* tetragonal Cu2S, chlorine replacing sulfur: r²SCAN with HSE06 band edges unpaired electrons (charge +1) 0.00, unpaired electrons (charge 0) 1, unpaired electrons (charge -1) 0.00
* AsP5 in No. 8, sulfur replacing phosphorus, site 2a at 0.26 0 0.14: r²SCAN+rVV10 with HSE06 band edges unpaired electrons (charge +1) 0.00, unpaired electrons (charge 0) 1, unpaired electrons (charge -1) 0.00
* MnP4 in Cc, O on P's site, site 4a at 0.2 0.25 0.44: r²SCAN with HSE06 band edges unpaired electrons (charge 0) 1
* alpha-Mg2O7V2, magnesium self-interstitial: r²SCAN with HSE06 band edges (remark: further charges may be stable) unpaired electrons (charge +2) 0.00, unpaired electrons (charge +1) 1, unpaired electrons (charge 0) 2
* scheelite-type CrO4Sr, strontium-site vacancy: r²SCAN with HSE06 band edges unpaired electrons (charge +2) 2, unpaired electrons (charge 0) 0.00, unpaired electrons (charge -2) 0.00
* PRuS in No. 14, chlorine replacing sulfur: r²SCAN with HSE06 band edges unpaired electrons (charge +1) 0.00, unpaired electrons (charge 0) 1, unpaired electrons (charge -1) 0.00
* Al7BN8 in No. 8, interstitial arsenic atom: r²SCAN with HSE06 band edges unpaired electrons (charge -2) 1
* 3C-CSi in No. 216, nickel replacing silicon: r²SCAN with HSE06 band edges unpaired electrons (charge +2) 0.00, unpaired electrons (charge +1) 1, unpaired electrons (charge 0) 2, unpaired electrons (charge -1) 3